With DFT (PBEsol), we obtain for Ca2YO3 (C2/m, No. 12) a density of states within about 0.4 eV of the Fermi energy of 0.183 states/eV per atom. With SevenNet-l3i5 (machine-learned potential), we obtain for Sr2NiO4 (Fd-3m, No. 227) (remark: without LO-TO splitting) an ω_max(Γ) of 512 cm⁻¹. With r2SCAN meta-GGA, we obtain for calcium metatantalate (Pnma, No. 62) a K/G of 1.66, a longitudinal wave velocity of 5.87 km/s, a transverse elastic wave velocity vt of 3.39 km/s, an average sound velocity of 3.76 km/s, a Debye temperature (ΘD) of 484 K and an amorphous limit of the lattice thermal conductivity of 1.3 W/m-K. Calculations on the (023) surface of Hf3N4 (Cmcm) with r2SCAN meta-GGA yield a surface energy of 1.70 J m-2. Calculations on CaRhSn (P4/nmm, No. 129) with AM05 yield a density of states within about 0.4 eV of the Fermi energy of 0.668 states/eV per atom. With HSE06 hybrid DFT, we obtain for F at the O position complexed with a vacancy on the Si sublattice (F_O–V_Si) in disilicon dinitride oxide (Cmc21, No. 36) (remark: the host may rearrange around F_O–v_Si(0)) a M_tot (q = 0) of 1 Bohr magnetons. Calculations on PbB2Se4 (I422, No. 97) with DD-RSH-CAM with spin-orbit coupling yield a calculated bandgap of 1.84 eV. With r2SCAN meta-GGA, we obtain for Ta12WO33 (C2, No. 5) an elastic stiffness C46 of 2.2 GPa. With r2SCAN meta-GGA, we obtain for Ba2SrRe2O9 (R-3m, No. 166) a DOS at the Fermi level (SOC included) of 0.28 per eV per atom. With r2SCAN meta-GGA, we obtain for Rh3CuGa2 (P-3m1, No. 164) a modulus of rigidity (G) of 87.0 GPa, a Young's modulus of elasticity of 230 GPa, a Poisson's ratio ν of 0.32, a density ρ of 10.7 g/cm3, an incompressibility K of 214 GPa and a universal elastic anisotropy (AU) of 0.53. With r2SCAN meta-GGA, we obtain for Si2As2H7 (P21/c, No. 14) a bulk modulus B of 4 GPa. Calculations on Ba2Gd(BO3)2Cl (P21/m, No. 11) with r2SCAN meta-GGA (remark: without LO-TO splitting) yield an ω_max(Γ) of 1344 cm⁻¹. With r2SCAN+rVV10, we obtain for tungsten(IV) sulfide (P-6m2, No. 187) a 5d-projected electron count per W site in the occupied bands of 4.9, a W 5d-band center vs. VBM (occupied states) of -3.93 eV, a 3p-projected electron count per S site in the occupied bands of 4.3 and a S 3p-band center vs. VBM (occupied states) of -4.17 eV. Calculations on Zr3Te5Se (R3) (on the lattice of Pt3Te5Se) with r2SCAN+SOC yield a density of states within about 0.2 eV of the Fermi energy of 0.329 states/eV per atom. With r2SCAN meta-GGA, we obtain for chalcopyrite BeGeAs2 a Bader partial charge averaged over Be sites of 1.57 e, a Bader partial charge averaged over Ge sites of 0.51 e and a Bader partial charge averaged over As sites of -1.04 e. Calculations on R-3m PtTe(0001) on R-3c Ga2O3(0001) with r2SCAN+rVV10 with HSE06 band edges (remark: this method failed a lab check: a barrier's change between two metals on one substrate) yield a barrier height ΦBn of 2.10 eV and a barrier height ΦBp of 2.54 eV. Calculations on Rb3Ac(AsO4)2 (P-3m1, No. 164) with r2SCAN meta-GGA yield a 4p-projected electron count per Rb site in the occupied bands of 5.9, a Rb 4p-band center vs. VBM (occupied states) of -9.04 eV, a 6d-projected electron count per Ac site in the occupied bands of 1.2, an Ac 6d-band center vs. VBM (occupied states) of -3.02 eV, a 5f-projected electron count per Ac site in the occupied bands of 0.5 and an Ac 5f-band center vs. VBM (occupied states) of -2.16 eV. With r2SCAN meta-GGA, we obtain for PuZnAsO (R-3m, No. 166) a saturation magnetization of 0.79 T and a spin polarization at the Fermi level of 100 %. Calculations on AcTaO4 (Cmc21, No. 36) with HSE06 hybrid DFT yield a calculated smallest direct gap of 4.93 eV, a calculated Eg (with SOC) of 4.75 eV, a density ρ of 9.20 g/cm3 and a signed distance to the hull of all other phases (positive above) of -79 meV atom⁻¹. With r2SCAN+rVV10 shifted to the HSE06 gap, we obtain for Rb2PtTe2 (Immm) a refractive index along the a axis at 589 nm of 3.42, a refractive index nb at 589 nm of 2.87 and a nc(589 nm) of 2.19. With r2SCAN meta-GGA, we obtain for MoRuRhPt (Pmmm, No. 47) an abs. cross section per particle volume (small sphere in water, 400–700 nm) of 6.5 μm²/μm³ and an abs. cross section per particle volume (small sphere in water, 700–1350 nm) of 2.4 μm²/μm³. With DFT-LDA, we obtain for ordered MgSn0.5Si0.5As2 (I-4, No. 82) (+1% biaxial strain in the (100) plane) a directional harmonic mean hole mass ⟨1/mh*⟩⁻¹ of 0.211 m0, an E_strain of 1.065 meV atom⁻¹ and a mean in-plane stress (negative in compression) of 0.739 GPa. With r2SCAN meta-GGA, we obtain for LuMgCu (P-62m, No. 189) an enthalpy of formation of -0.19 eV atom⁻¹. With r2SCAN+rVV10 shifted to the HSE06 gap, we obtain for AlPoCl (Pnnm, No. 58) a direct absorption onset at α = 1 μm⁻¹ of 3.06 eV, a calculated absorption onset relative to the band gap of 0.04 eV, a direct absorption onset at α = 10 μm⁻¹ of 3.64 eV, an α_dir(589 nm) of 0.00 per μm and an ideal solar cell efficiency η (thickness L = 0.5 μm, direct absorption) of 3.8 %.